cubic Y4Pd12Cu (space group Im-3m, no. 229)
functional: r2SCAN meta-GGA
plasma frequency: 3.75 eV
rms Fermi velocity: 6.15 ×10⁵ m/s
resistivity times mean free path: 22.7 ×10⁻¹⁶ Ω m²

MnCr2RuO8 (space group Cmmm)
functional: r2SCAN+U
plasma frequency: 1.75 eV
rms Fermi velocity: 1.80 ×10⁵ m/s
resistivity times mean free path: 33.1 ×10⁻¹⁶ Ω m²
lowest plasma frequency: 1.03 eV
highest plasma frequency: 2.36 eV
resistivity times mean free path along best axis: 20.5 ×10⁻¹⁶ Ω m²

trigonal Li3PuSb2 (space group P-3m1, no. 164)
functional: r2SCAN meta-GGA
sizes of spin moments (with spin-orbit coupling, Pu): 4.85 μB

rhombohedral Ca2BiZrO6 (space group R3, no. 146)
functional: r2SCAN meta-GGA
elastic constant (C15): 3.8 GPa

trigonal Ca2MgO3 (space group P-3m1, no. 164)
functional: r2SCAN meta-GGA
formation energy: -3.09 eV/atom

H-LaBO3 (space group P21/m, no. 11), electrons in the conduction band
functional: r2SCAN+SOC
Seebeck coefficient at 600 K (doping 1e+18 per cm³): -746 μV/K
Seebeck coefficient at 600 K (doping 1e+19 per cm³): -547 μV/K
Seebeck coefficient at 600 K (doping 1e+20 per cm³): -350 μV/K
Seebeck coefficient at 600 K (doping 1e+21 per cm³): -161 μV/K

tetragonal Y2Pt3ZnAl4 (space group P-4m2, no. 115)
functional: r2SCAN meta-GGA
permittivity at 633 nm (ε1): -11
permittivity at 633 nm (ε2): 12

orthorhombic Ca2VO4Cl (space group Pbcm, no. 57)
functional: r2SCAN meta-GGA
rms displacement at 298 K (O, a): 0.099 Å
rms displacement at 298 K (O, b): 0.095 Å
rms displacement at 298 K (O, c): 0.104 Å
rms displacement at 298 K (Cl, a): 0.126 Å
rms displacement at 298 K (Cl, b): 0.140 Å
rms displacement at 298 K (Cl, c): 0.106 Å

orthorhombic Sr10Al4Si6O (space group Immm, no. 71)
functional: r2SCAN meta-GGA
states at the Fermi level per eV per atom of its element (Sr 4d): 0.13
states at the Fermi level per eV per atom of its element (Al 3p): 0.19
states at the Fermi level per eV per atom of its element (Si 3p): 0.19
states at the Fermi level per eV per atom of its element (O 2p): 0.008

La/CdTe (110) interface
functional: r2SCAN with HSE06 band edges
remark: this method failed a lab check: a barrier's change between two contacts on one III–V crystal; this method failed a lab check: a barrier's change between two nitrides or other such compounds on Si or Ge
electron barrier: -0.14 eV
hole barrier: 1.38 eV

DyNi10Si2 (space group P4/nmm)
functional: r2SCAN meta-GGA
elastic constant (C11): 310 GPa
elastic constant (C12): 98.6 GPa
elastic constant (C13): 136 GPa
elastic constant (C33): 326 GPa
elastic constant (C44): 72.3 GPa
elastic constant (C66): 82.9 GPa

SrZnOTe (space group Cmc21)
functional: HSE06 hybrid DFT
calculated least direct gap: 2.84 eV
calculated band gap with spin-orbit coupling: 2.70 eV
calculated least direct gap with spin-orbit coupling: 2.70 eV

orthorhombic Nb15Mo (space group Cmmm, no. 65)
functional: r2SCAN meta-GGA
permittivity at 633 nm (ε1): -2.6
permittivity at 633 nm (ε2): 21

K2Ga2As3 (space group P21/c), +2.25% uniaxial strain along [100], other dimensions held
functional: GAM
hole mass (harmonic mean over directions): 0.388 m_e

triclinic Y4Ti3O12 (space group P-1, no. 2)
functional: r2SCAN meta-GGA
electron mass (at 3° from b): 4.4 m_e

tetragonal Mg3BN3 (space group P4/mmm, no. 123), -2% biaxial strain in the (001) plane
functional: r2SCAN meta-GGA
calculated band gap: 0.83 eV